At the r2SCAN level, intermetallic PdCuAuGa (space group No. 47) shows a density of states at the Fermi level of 0.43 per eV per atom.

According to r2SCAN+rVV10, Ca₂ScZrSb₄ (calcium scandium zirconium antimonide) (space group No. 10) has a mean imaginary dielectric constant ε₂ due to interband transitions at wavelengths of 800 to 2500 nm of 16.

According to r2SCAN, Sc₂CSb (space group No. 166) has an absorption cross section per unit volume of a small sphere in water from 400 to 700 nm of 19 μm²/μm³ and an absorption cross section per unit volume of a small sphere in water from 700 to 1350 nm of 4.1 μm²/μm³.

According to r2SCAN, Zr5Ni2Ir (space group I4/mcm) has a principal component of the electric field gradient at the nickel site of 5.39 ×10²¹ V/m², an EFG asymmetry parameter η at the Ni site of 0.51, a magnitude of CQ(Ni) of 21.1 MHz and a maximum nickel nuclear quadrupole resonance (NQR) frequency of 11.0 MHz.

According to PBEsol, ErPdAsP (space group No. 129) has a DOS near EF (about ±0.4 eV) of 1.654 states/eV per atom, a spin polarisation near the Fermi level of -61.53 % and a maximum atom-resolved spin moment of 2.527 Bohr magnetons.

According to PBEsol, Ag₂SrCdCl₆ (silver strontium cadmium chloride) (space group No. 146) has a lowest q = 0 optical phonon frequency ν_opt (minus sign if imaginary) of 43.27 cm-1, a mean clamped-ion dielectric constant of 3.804 and a directionally averaged long-wavelength refractive index of 1.950.

According to r2SCAN with HSE06 band edges, an O vacancy defect (Vac(O)) in Ca₂LaNbO₆ (calcium lanthanum niobium oxide) (space group No. 146) (site 9b, x/a = 0.07, y/b = 0.67, z/c = 0.28) (remark: further charges may be stable) has an unpaired electron count at charge +2 of 0.00, an unpaired electron count at charge +1 of 1 and an unpaired electron count at charge 0 of 0.00.

At the HSE06 level, a (112̄0)-oriented BeCd₄SSe₄ surface (space group No. 160) (4.1 Å thick layer) shows a γ_surf of 0.2 J m-2.

According to GFN1-xTB (tight binding), Nb8Ag (space group I4/mmm) has a lowest q = 0 optical phonon frequency ν_opt (minus sign if imaginary) of 59.99 cm-1.

According to r2SCAN, Li₃MgZrNb₃W₄O₂₄ (space group No. 3) has a calculated E_gap of 2.6 eV.

At the PBEsol level, La2Ag2O5 (space group C2/m) shows a heat of formation of -2.0 eV per atom.

At the r2SCAN level, intermetallic Ca₄Cu₃In (space group No. 25) shows a CIELAB lightness L* of 86, a CIELAB a* of -2, a color parameter b* of 10 and a C* value in CIELAB color space of 11.

At the r2SCAN level, Ta₅Ge₃C (space group No. 193) shows an absorption cross section per unit volume of a small sphere in water from 400 to 700 nm of 12 μm²/μm³ and an absorption cross section per unit volume of a small sphere in water from 700 to 1350 nm of 4.2 μm²/μm³.

At the r2SCAN level, VCoRh2 (space group P4/mmm) shows a width of the hyperbolic region of 0.00 eV and a mean imaginary dielectric constant ε₂ due to interband transitions at wavelengths of 800 to 2500 nm of 51.

According to r2SCAN, SrLa2Rh2 (space group C2/m) has a 5d orbital population per La atom (occupied states) of 2.1, an occupied La 5d band centre relative to EF of -2.07 eV, a 4f orbital population per La atom (occupied states) of 0.2, an occupied La 4f band centre relative to EF of -2.11 eV, a 4d orbital population per Rh atom (occupied states) of 8.5 and an occupied Rh 4d band centre relative to EF of -2.31 eV.

At the r2SCAN level, intermetallic Mg₄PdAg (space group No. 216) shows an ε1 at 633 nm of -21 and an ε2 at 633 nm of 17.